Calculations on a cubic AgBr(111)/cubic InP(111)B junction, coincidence cell 3 with r2SCAN+rVV10 yield a work of separation of 0.894 J/m², a shortest distance across of 2.38 Å and an interface dipole of 0.819 eV.

With r2SCAN+rVV10, we obtain for Pnnm RuAs2(010) on Fm-3m CaF2(110) a work of separation of 0.332 J/m², a shortest distance across of 2.96 Å and an interface dipole of 0.108 eV.

Calculations on the TiSi-terminated Ti5Si3(10−11) (Mn5Si3 structure)–Ag(001) interface with r2SCAN+rVV10 yield a work of separation of 2.38 J/m², a work of adhesion (at most twice the metal's surface energy) of 2.38 J/m², a contact angle of 33 degrees and a spacing of 1.45 Å.

Calculations on a cubic SrF2(110)/orthorhombic La2TiO5(100) junction with r2SCAN+rVV10 yield a work of separation of 1.26 J/m², a shortest distance across of 2.37 Å and an interface dipole of -0.508 eV.